Computed values

Calculations on Mg6TiO8 (Fm-3m) (+2% uniaxial strain along [001]) with HSE06+BSE yield a binding energy Eb of the lowest-energy direct exciton of 1.883 eV, an energy of the lowest optically active exciton of 3.818 eV and a n(589 nm) with excitonic effects of 1.901. Calculations on orthorhombic C4H3KO4 (Pbcm, orthorhombic) with r²SCAN+rVV10 yield a m*_DOS (electrons) of 7.7 m₀, a NC (300 K) of 5.4e+20 per cm³, an energy distance from the lowest conduction band to the next of 0.00 eV, a hole effective mass of 8.4 m₀, a hole density-of-states effective mass of 8.7 m₀ and a Nv at 300 K of 6.5e+20 per cm³. Calculations on tetragonal SnVZr (I4/mmm, tetragonal) with DFT-HSE06 yield a wavenumber of the lowest-lying optical phonon at the Brillouin zone centre (negative if imaginary) of 94.97 cm-1. With r²SCAN with spin–orbit coupling, we obtain for p-type carriers in orthorhombic Ag2GeHgS2Te2 (Fmm2, orthorhombic) (remark: The undoped crystal's own electrons and holes change the coefficient by 10 μV/K or more up to 10¹⁹ per cm³ at 300 K, up to 10²⁰ at 600 K and up to 10²⁰ at 900 K, and the second set's often at heavier doping and lower temperature too. Those values, of which some even have their sign reversed, hang on the overlap, and on giving electrons and holes the same relaxation time. r2SCAN can close a real gap. HSE06 gives these bands a gap of 0.43 eV) a S (300 K, doping 1e+18 cm⁻³) of -13 μV/K, a S (300 K, doping 1e+19 cm⁻³) of 131 μV/K, a S (300 K, doping 1e+20 cm⁻³) of 162 μV/K and a S (300 K, doping 1e+21 cm⁻³) of 57 μV/K. Calculations on BaSr2S3 (Immm) (at 300 K) with r²SCAN+rVV10 yield a κL of 6.0 W/m-K, a κ_lat without phonon-isotope scattering of 6.1 W/m-K, a lattice thermal conductivity at a grain size of 100 nm of 3.5 W/m-K, a phononic thermal diffusivity of 4.4 mm²/s, a CV per unit volume of 1.36 MJ/(m³ K) and a heat-capacity-weighted relative anharmonic linewidth (% of phonon frequency) of 1.4. Calculations on monoclinic Bi2F8Pd (C2/m, monoclinic) with r²SCAN+rVV10 yield an occupation n_6s per Bi atom of 1.9, an occupied Bi 6s band center relative to the valence band maximum of -7.51 eV, an occupation n_6p per Bi atom of 1.0, an occupied Bi 6p band center relative to the valence band maximum of -4.57 eV, an occupation n_4d per Pd atom of 8.3 and an occupied Pd 4d band center relative to the valence band maximum of -1.38 eV. Calculations on trigonal Cr2Te3 (P-31c, trigonal) with DFT-r2SCAN yield a Cr 3d contribution to N(EF) in states per eV per Cr atom of 0.24, a Te 5s contribution to N(EF) in states per eV per Te atom of 0.018 and a Te 5p contribution to N(EF) in states per eV per Te atom of 0.19. Calculations on FeAu3O6 (C2/m) with DFT-HSE06 yield an electronic dielectric constant of 6.56, a refractive index n of 2.56, a n_max − n_min of 0.637, a normal-incidence reflectance below the band gap of 0.192 and an electronic dipole polarizability of 20.1 Å³ per formula unit.